Calculated properties

V2SbTeS (P21/m); PBEsol; conventional cell volume: 188.7 Å³; number of atoms in the cell: 10; volume per atom: 18.87 Å³
AgCuSSiTe3Zn (P1, no. 1); MACE-MPA-0 (machine-learned potential); conventional cell volume: 213.5 Å³; number of atoms in the cell: 8
SrTa2O6 (P4/m); r2SCAN; conventional cell volume (45 atoms): 608.0 Å³
AlBrI2 (P-1); r2SCAN+D3(BJ); conventional cell volume (Z = 2): 315.4 Å³
Bi2SSe2 (R-3m, no. 166); optB86b-vdW; conventional cell volume (hexagonal axes): 417.1 Å³; number of formula units Z: 3
SrBaRu2O6 (P4/mmm); MACE-MPA-0 (machine-learned potential); conventional cell volume: 130.0 Å³; number of formula units Z: 1
La2O2Sr2Te3 (C2/m, no. 12); HSE06; conventional cell volume: 535.8 Å³; number of atoms in the cell: 18
AgAu6Ge (silver gold germanide) (P4/mmm, no. 123); r2SCAN; conventional cell volume: 140.9 Å³; number of atoms in the cell: 8; volume per atom: 17.61 Å³
ScYO3 (R-3c); MACE-MPA-0 (machine-learned potential); conventional cell volume (hexagonal axes, 30 atoms): 436.5 Å³
Ga2AlP3 (gallium aluminum phosphide) (C222, no. 21); r2SCAN; conventional cell volume (24 atoms): 487.6 Å³
La-Zn-Al compound LaZn9Al2 (I4_1/amd, no. 141); r2SCAN; conventional cell volume: 778.1 Å³; number of formula units Z: 4
In2ZrBr6 (indium zirconium bromide) (Fm-3m, no. 225); r2SCAN+rVV10; conventional cell volume (Z = 4): 1135 Å³
La-Ag-Pt compound LaAg2Pt3 (Cmmm, no. 65); PBEsol; conventional cell volume: 228.5 Å³; number of formula units Z: 2
Ga2ORuS2 (P1, no. 1); r2SCAN+rVV10; conventional cell volume (72 atoms): 1289 Å³
H2MgO4Si (Pm, no. 6); r2SCAN+rVV10; conventional cell volume: 57.28 Å³; number of formula units Z: 1; volume per atom: 7.160 Å³
Mn2Tl3As2 (I4/mmm); r2SCAN; conventional cell volume (Z = 2): 340.3 Å³
rock-salt NiO; RPBE (remark: not the ground state; doubtful); conventional cell volume: 77.85 Å³; number of formula units Z: 4; volume per atom: 9.731 Å³
elpasolite AlF6NaRb2 (Fm-3m, no. 225); r2SCAN; conventional cell volume (40 atoms): 566.0 Å³
Li-V-Pt-Cd compound LiVPtCd (F-43m, no. 216); HSE06; conventional cell volume (Z = 4): 237.7 Å³
CuCd2GaTe4 (I-4); HSE06; conventional cell volume: 500.3 Å³; number of atoms in the cell: 16
SmAuSi (P4/nmm); PBE; conventional cell volume: 133.9 Å³; number of atoms in the cell: 6
TiAuB (P-3m1); PBEsol; conventional cell volume (6 atoms): 76.38 Å³; volume per atom: 12.73 Å³
SnPbSe2 (tin lead selenide) (P4/mmm, no. 123); PBEsol; conventional cell volume: 109.3 Å³; number of formula units Z: 1
La-Ag-Au-In compound La2AgAuIn4 (Amm2, no. 38); PBEsol; conventional cell volume: 384.5 Å³; number of atoms in the cell: 16
Ag2GeSn3Te6 (C2/m, no. 12); PET-OMAD-S (machine-learned potential); conventional cell volume: 649.5 Å³; number of atoms in the cell: 24
4H-Ge (P6_3/mmc, no. 194); Tersoff (force field); conventional cell volume: 181.0 Å³; number of atoms in the cell: 8
VGe2 (vanadium germanide) (P6_222, no. 180); r2SCAN+D3(BJ)-ATM; conventional cell volume: 128.2 Å³; number of formula units Z: 3
Cs2MgCdP2 (cesium magnesium cadmium phosphide) (P-4m2, no. 115); PBEsol; conventional cell volume: 170.4 Å³; number of formula units Z: 1
RhAuCu4 (F-43m); r2SCAN; conventional cell volume: 306.6 Å³; number of atoms in the cell: 24
ZrNb4 (I4/mmm); r2SCAN; conventional cell volume: 189.7 Å³; number of formula units Z: 2
Hg3S3SeZn (Pm, no. 6); Stillinger-Weber (force field); conventional cell volume: 195.8 Å³; number of formula units Z: 1
B6O (R-3m, no. 166); PBEsol; conventional cell volume (hexagonal axes): 306.2 Å³; number of formula units Z: 6